Crystal; Symmetry; Theory; Result
hafnium titanium indium nitride (Hf2Ti4In2N); I4/mmm, No. 139; r2SCAN; "Hf 5d partial density of states at the Fermi level per eV per Hf atom 0.64; Ti 3d partial density of states at the Fermi level per eV per Ti atom 1.15; In 5s partial density of states at the Fermi level per eV per In atom 0.012; In 5p partial density of states at the Fermi level per eV per In atom 0.14; N 2p partial density of states at the Fermi level per eV per N atom 0.094"
Cr5Te2Se6; C2/m, No. 12; r2SCAN; "Cr 3d partial density of states at the Fermi level per eV per Cr atom 0.28; Te 5s partial density of states at the Fermi level per eV per Te atom 0.009; Te 5p partial density of states at the Fermi level per eV per Te atom 0.40; Se 4p partial density of states at the Fermi level per eV per Se atom 0.29"
Ti4RuZn3 intermetallic; P4/mmm, No. 123; r2SCAN; "Ti 3d partial density of states at the Fermi level per eV per Ti atom 0.55; Ru 4d partial density of states at the Fermi level per eV per Ru atom 0.092; Zn 3d partial density of states at the Fermi level per eV per Zn atom 0.008"
PdAu2Zn; I4/mmm; r2SCAN; "Pd 4d partial density of states at the Fermi level per eV per Pd atom 0.18; Au 5d partial density of states at the Fermi level per eV per Au atom 0.076; Zn 3d partial density of states at the Fermi level per eV per Zn atom 0.006"
Sr2Pt3CuSi4; P-4m2; r2SCAN; "Sr 4d partial density of states at the Fermi level per eV per Sr atom 0.43; Pt 5d partial density of states at the Fermi level per eV per Pt atom 0.26; Cu 3d partial density of states at the Fermi level per eV per Cu atom 0.16; Si 3p partial density of states at the Fermi level per eV per Si atom 0.45"
erbium nickel arsenide (Er2Ni12As7); P-6, No. 174; r2SCAN; "Er 5d partial density of states at the Fermi level per eV per Er atom 0.46; Ni 3d partial density of states at the Fermi level per eV per Ni atom 0.61; As 4s partial density of states at the Fermi level per eV per As atom 0.024; As 4p partial density of states at the Fermi level per eV per As atom 0.30"
Ca2Cu3Zn intermetallic; Fmmm, No. 69; r2SCAN; "Ca 3d partial density of states at the Fermi level per eV per Ca atom 0.40; Cu 3d partial density of states at the Fermi level per eV per Cu atom 0.065; Zn 3d partial density of states at the Fermi level per eV per Zn atom 0.006"
thallium copper fluoride (TlCu4F7); Immm, No. 71; r²SCAN+U; "Tl 6s partial density of states at the Fermi level per eV per Tl atom 0.003; Tl 6p partial density of states at the Fermi level per eV per Tl atom 0.018; Cu 3d partial density of states at the Fermi level per eV per Cu atom 0.94; F 2p partial density of states at the Fermi level per eV per F atom 0.088"
FeCo6Ga intermetallic; P-6m2, No. 187; r2SCAN; "Fe 3d partial density of states at the Fermi level per eV per Fe atom 0.57; Co 3d partial density of states at the Fermi level per eV per Co atom 0.94; Ga 4s partial density of states at the Fermi level per eV per Ga atom 0.039; Ga 4p partial density of states at the Fermi level per eV per Ga atom 0.30"
iron chromium telluride (FeCrTe4); P2/m, No. 10; r²SCAN+rVV10; "Fe 3d partial density of states at the Fermi level per eV per Fe atom 0.52; Cr 3d partial density of states at the Fermi level per eV per Cr atom 0.19; Te 5s partial density of states at the Fermi level per eV per Te atom 0.006; Te 5p partial density of states at the Fermi level per eV per Te atom 0.39"
Sc4BiSb2Te; P2/m, No. 10; r²SCAN+rVV10; Te 5p partial density of states at the Fermi level per eV per Te atom 0.052
SrCa2Mg3 intermetallic; P4/mmm, No. 123; r2SCAN; "Sr 4d partial density of states at the Fermi level per eV per Sr atom 1.08; Ca 3d partial density of states at the Fermi level per eV per Ca atom 0.86"
MnNiPtAl intermetallic; F-43m, No. 216; r2SCAN; "Mn 3d partial density of states at the Fermi level per eV per Mn atom 0.26; Ni 3d partial density of states at the Fermi level per eV per Ni atom 1.12; Pt 5d partial density of states at the Fermi level per eV per Pt atom 0.37; Al 3p partial density of states at the Fermi level per eV per Al atom 0.37"
Ta3Mo2Ir intermetallic; P4/mmm, No. 123; r2SCAN; "Ta 5d partial density of states at the Fermi level per eV per Ta atom 0.38; Mo 4d partial density of states at the Fermi level per eV per Mo atom 0.88; Ir 5d partial density of states at the Fermi level per eV per Ir atom 0.64"
BaAu5In2 intermetallic; Immm, No. 71; r2SCAN; "Ba 5d partial density of states at the Fermi level per eV per Ba atom 0.46; Au 5d partial density of states at the Fermi level per eV per Au atom 0.070; In 5s partial density of states at the Fermi level per eV per In atom 0.12; In 5p partial density of states at the Fermi level per eV per In atom 0.49"
Ca3Ag2Sn4; C2/m; r2SCAN; "Ca 3d partial density of states at the Fermi level per eV per Ca atom 0.30; Ag 4d partial density of states at the Fermi level per eV per Ag atom 0.073; Sn 5s partial density of states at the Fermi level per eV per Sn atom 0.025; Sn 5p partial density of states at the Fermi level per eV per Sn atom 0.49"
Sc12Ni5In; Immm; r2SCAN; "Sc 3d partial density of states at the Fermi level per eV per Sc atom 0.92; Ni 3d partial density of states at the Fermi level per eV per Ni atom 0.40; In 5s partial density of states at the Fermi level per eV per In atom 0.011; In 5p partial density of states at the Fermi level per eV per In atom 0.37"
lanthanum palladium sulfide (La4PdS7); C2/m, No. 12; r2SCAN; "La 5d partial density of states at the Fermi level per eV per La atom 0.013; La 4f partial density of states at the Fermi level per eV per La atom 0.014; Pd 4d partial density of states at the Fermi level per eV per Pd atom 0.43; S 3p partial density of states at the Fermi level per eV per S atom 0.14"
YMg2Pt4Al intermetallic; R-3m, No. 166; r2SCAN; "Y 4d partial density of states at the Fermi level per eV per Y atom 0.47; Pt 5d partial density of states at the Fermi level per eV per Pt atom 0.22; Al 3p partial density of states at the Fermi level per eV per Al atom 0.34"
NbFe4Ga; F-43m; r2SCAN; "Nb 4d partial density of states at the Fermi level per eV per Nb atom 0.41; Fe 3d partial density of states at the Fermi level per eV per Fe atom 0.41; Ga 4s partial density of states at the Fermi level per eV per Ga atom 0.028; Ga 4p partial density of states at the Fermi level per eV per Ga atom 0.26"
Cr3MnRh4 intermetallic; I4/mmm, No. 139; r2SCAN; "Cr 3d partial density of states at the Fermi level per eV per Cr atom 0.91; Mn 3d partial density of states at the Fermi level per eV per Mn atom 0.50; Rh 4d partial density of states at the Fermi level per eV per Rh atom 0.73"
Sb4S3; R-3m, No. 166; r²SCAN+rVV10; "Sb 5s partial density of states at the Fermi level per eV per Sb atom 0.012; Sb 5p partial density of states at the Fermi level per eV per Sb atom 0.11; S 3p partial density of states at the Fermi level per eV per S atom 0.017"
tantalum tungsten selenide (TaWSe4); P-6m2, No. 187; r²SCAN+rVV10; "Ta 5d partial density of states at the Fermi level per eV per Ta atom 1.01; W 5d partial density of states at the Fermi level per eV per W atom 0.089; Se 4p partial density of states at the Fermi level per eV per Se atom 0.092"
YScPtCu intermetallic; Amm2, No. 38; r2SCAN; "Y 4d partial density of states at the Fermi level per eV per Y atom 0.86; Sc 3d partial density of states at the Fermi level per eV per Sc atom 0.83; Pt 5d partial density of states at the Fermi level per eV per Pt atom 0.093; Cu 3d partial density of states at the Fermi level per eV per Cu atom 0.065"
Y4MgZn2Ga intermetallic; R-3m, No. 166; r2SCAN; "Y 4d partial density of states at the Fermi level per eV per Y atom 1.24; Zn 3d partial density of states at the Fermi level per eV per Zn atom 0.017; Ga 4s partial density of states at the Fermi level per eV per Ga atom 0.017; Ga 4p partial density of states at the Fermi level per eV per Ga atom 0.36"
uranium tetraboride (UB4); P4/mbm, No. 127; r2SCAN; "U 6d partial density of states at the Fermi level per eV per U atom 0.034; U 5f partial density of states at the Fermi level per eV per U atom 0.48; B 2p partial density of states at the Fermi level per eV per B atom 0.012"
AuZn2; Pnma; r2SCAN; "Au 5d partial density of states at the Fermi level per eV per Au atom 0.050; Zn 3d partial density of states at the Fermi level per eV per Zn atom 0.005"
Sn6As2Te3Se; C2/m, No. 12; r²SCAN+rVV10; Se 4p partial density of states at the Fermi level per eV per Se atom 0.22
SrIn2SnBi2 intermetallic; Pmc2_1, No. 26; r²SCAN+rVV10; Bi 6p partial density of states at the Fermi level per eV per Bi atom 0.19
LaPtGa2Si; I4mm; r2SCAN; "La 5d partial density of states at the Fermi level per eV per La atom 0.35; La 4f partial density of states at the Fermi level per eV per La atom 0.076; Pt 5d partial density of states at the Fermi level per eV per Pt atom 0.13; Ga 4s partial density of states at the Fermi level per eV per Ga atom 0.057; Ga 4p partial density of states at the Fermi level per eV per Ga atom 0.21; Si 3p partial density of states at the Fermi level per eV per Si atom 0.20"
TaNbB3; Cmcm; r2SCAN; "Ta 5d partial density of states at the Fermi level per eV per Ta atom 0.47; Nb 4d partial density of states at the Fermi level per eV per Nb atom 0.57; B 2p partial density of states at the Fermi level per eV per B atom 0.078"
La2Pd5Zn12 intermetallic; R-3m, No. 166; r2SCAN; "La 5d partial density of states at the Fermi level per eV per La atom 1.30; La 4f partial density of states at the Fermi level per eV per La atom 0.12; Pd 4d partial density of states at the Fermi level per eV per Pd atom 0.28; Zn 3d partial density of states at the Fermi level per eV per Zn atom 0.011"